Computed values

Crystal & Space group & Theory & Remark & Result & experiment \\
\hline
Nd3S2Cl5 & P21/c & r2SCAN+rVV10 & 4f levels left out & E_above_hull 0.0 meV per atom; theoretical density 4.48 g/cm^3 & - \\
manganese(IV) oxide & R-3m, rhombohedral & r2SCAN+U+rVV10 & - & E_above_hull 73 meV per atom; theoretical density 4.60 g/cm^3 & MnO2 (pyrolusite, P42/mnm): density = 5.08 g/cm³ \\
Cs2KNbTe4 & I-42m & r2SCAN+rVV10 & - & E_above_hull 46 meV per atom; cohesive energy of the solid 3.39 eV atom⁻¹; theoretical density 4.32 g/cm^3; formation enthalpy with spin-orbit coupling -0.974 eV atom⁻¹ & - \\
MgBeH$_{4}$ & I4$_{1}$/amd, tetragonal & DFT-r2SCAN & - & E_above_hull 7 meV per atom; cohesive energy of the solid 2.65 eV atom⁻¹; theoretical density 1.26 g/cm^3 & - \\
KSrOsO4 & I4mm & DFT-r2SCAN & - & E_above_hull 12 meV per atom; cohesive energy of the solid 5.11 eV atom⁻¹; theoretical density 6.50 g/cm^3; formation enthalpy with spin-orbit coupling -1.948 eV atom⁻¹ & - \\
Fr$_{2}$NaMoI$_{6}$ & Fm-3m, cubic & r2SCAN+U+rVV10 & - & E_above_hull 20 meV per atom; theoretical density 5.30 g/cm^3; formation enthalpy with spin-orbit coupling -1.181 eV atom⁻¹ & - \\
Tb(OH)$_{2}$Br & P2$_{1}$/m, monoclinic & r2SCAN+rVV10 & 4f levels left out & E_above_hull 0.0 meV per atom; theoretical density 6.06 g/cm^3 & - \\
CsPuGeSe$_{4}$ & P-1, triclinic & r2SCAN+rVV10 & - & E_above_hull 0.0 meV per atom; cohesive energy of the solid 4.02 eV atom⁻¹; theoretical density 5.84 g/cm^3; formation enthalpy with spin-orbit coupling -1.235 eV atom⁻¹ & - \\
C$_{12}$H$_{24}$MgO$_{2}$ & P-1, triclinic & r2SCAN+rVV10 & - & E_above_hull 224 meV per atom; cohesive energy of the solid 4.20 eV atom⁻¹; theoretical density 1.23 g/cm^3 & - \\
RaH$_{2}$ & P6$_{3}$/mmc, hexagonal & DFT-r2SCAN & - & E_above_hull 21 meV per atom; cohesive energy of the solid 2.56 eV atom⁻¹; theoretical density 6.66 g/cm^3; formation enthalpy with spin-orbit coupling -0.517 eV atom⁻¹ & - \\
RbBaPuCl6 & P-31c & r2SCAN+rVV10 & - & E_above_hull 101 meV per atom; cohesive energy of the solid 4.19 eV atom⁻¹; theoretical density 3.52 g/cm^3; formation enthalpy with spin-orbit coupling -2.553 eV atom⁻¹ & - \\
Cd$_{3}$BeSe$_{4}$ & P-43m, cubic & r2SCAN+rVV10 & - & E_above_hull 37 meV per atom; cohesive energy of the solid 3.08 eV atom⁻¹; theoretical density 5.48 g/cm^3 & - \\
Cs2HgTcCl6 & R-3m & r2SCAN+rVV10 & - & E_above_hull 113 meV per atom; cohesive energy of the solid 3.18 eV atom⁻¹; theoretical density 3.57 g/cm^3; formation enthalpy with spin-orbit coupling -1.493 eV atom⁻¹ & - \\
struvite-type KMgAsO$_{4}$·6H$_{2}$O & - & r2SCAN+rVV10 & - & E_above_hull 22 meV per atom; cohesive energy of the solid 3.86 eV atom⁻¹; theoretical density 2.14 g/cm^3 & - \\
LiTlSnSe$_{2}$ & C2/m, monoclinic & r2SCAN+rVV10 & - & E_above_hull 29 meV per atom; cohesive energy of the solid 3.29 eV atom⁻¹; theoretical density 6.01 g/cm^3; formation enthalpy with spin-orbit coupling -0.690 eV atom⁻¹ & - \\
Cs$_{2}$YbBr$_{2}$F$_{2}$ & I4/mmm, tetragonal & r2SCAN+rVV10 & - & E_above_hull 117 meV per atom; cohesive energy of the solid 4.03 eV atom⁻¹; theoretical density 5.35 g/cm^3; formation enthalpy with spin-orbit coupling -2.786 eV atom⁻¹ & - \\